HSE06 hybrid DFT predicts that a H substitutional on O (HO) in glassy La20Al20O60 (remark: this method failed its lab check; a learned potential made the glass; the carrier often lies away from the defect) has a standard deviation of the thermodynamic transition level ε(+1/0) with respect to the VBM, over sites of 0.18 eV, a standard deviation of the thermodynamic transition level ε(0/-1) with respect to the VBM, over sites of 0.43 eV and a standard deviation of the thermodynamic transition level ε(+1/-1) with respect to the VBM, over sites of 0.18 eV.

HSE06 hybrid DFT gives an Al substitutional on Sc (AlSc) in glassy Sc40O60 (remark: this method failed its lab check; a learned potential made the glass; the carrier often lies away from the defect) a standard deviation of the thermodynamic transition level ε(+1/0) with respect to the VBM, over sites of 0.19 eV and a standard deviation of the thermodynamic transition level ε(0/-1) with respect to the VBM, over sites of 0.23 eV.

HSE06 hybrid DFT predicts that F on O's site in amorphous GeO2 (remark: this method failed its lab check; a learned potential made the glass) has a standard deviation of the thermodynamic transition level ε(+1/0) with respect to the VBM, over sites of 0.49 eV, a standard deviation of the thermodynamic transition level ε(0/-1) with respect to the VBM, over sites of 0.32 eV and a standard deviation of the thermodynamic transition level ε(+1/-1) with respect to the VBM, over sites of 0.28 eV.

HSE06 hybrid DFT predicts that an Yb substitutional on La (YbLa) in glassy La40O60 (remark: this method failed its lab check; a learned potential made the glass) has a standard deviation of the thermodynamic transition level ε(+1/0) with respect to the VBM, over sites of 0.24 eV and a standard deviation of the thermodynamic transition level ε(0/-1) with respect to the VBM, over sites of 0.26 eV.

HSE06 hybrid DFT gives interstitial N in amorphous Si3N4 (remark: this method failed its lab check in oxides; a learned potential made the glass) a standard deviation of the thermodynamic transition level ε(+1/0) with respect to the VBM, over sites of 0.42 eV, a standard deviation of the thermodynamic transition level ε(0/-1) with respect to the VBM, over sites of 0.70 eV, a standard deviation of the thermodynamic transition level ε(-1/-2) with respect to the VBM, over sites of 0.94 eV, a standard deviation of the thermodynamic transition level ε(-2/-3) with respect to the VBM, over sites of 1.02 eV, a standard deviation of the thermodynamic transition level ε(+1/-1) with respect to the VBM, over sites of 0.53 eV and a standard deviation of the thermodynamic transition level ε(-1/-3) with respect to the VBM, over sites of 0.92 eV.

HSE06 hybrid DFT gives interstitial H in amorphous La2Hf2O7 (remark: this method failed its lab check; a learned potential made the glass) a standard deviation of the thermodynamic transition level ε(+1/-1) with respect to the VBM, over sites of 0.19 eV.